formula & space group & functional & density of states at the Fermi energy [per eV per atom] \\
\hline
Cr$_4$InAlC$_2$ (chromium indium aluminum carbide) & P$\bar{6}$m2 & DFT (r2SCAN) & 0.41 \\
Mg8CoAg2 & Immm & DFT (r2SCAN) & 0.35 \\
Zr3RhPd2Al3 & P-62m & DFT (r2SCAN) & 0.56 \\
intermetallic CeRhAl & Pnma & DFT (r2SCAN) & 1.11 \\
intermetallic NiPt$_3$Al$_4$ & R3 & DFT (r2SCAN) & 0.17 \\
Ti6C4As & Cmcm & DFT (r2SCAN) & 0.22 \\
intermetallic Ni$_5$Al$_6$ & Immm & DFT (r2SCAN) & 0.41 \\
Nb$_4$B$_3$C$_2$ & Cmcm & DFT (r2SCAN) & 0.18 \\
intermetallic ZrPd$_{12}$Al$_3$ & P4/mmm & DFT (r2SCAN) & 0.62 \\
Ba3Y3ScTe8 & R-3m & r2SCAN+rVV10 & 0.34 \\
Ru$_5$Mo$_2$SiB$_2$ & P4/mbm & DFT (r2SCAN) & 0.50 \\
intermetallic CaY$_3$Pt$_8$ & P3m1 & DFT (r2SCAN) & 0.54 \\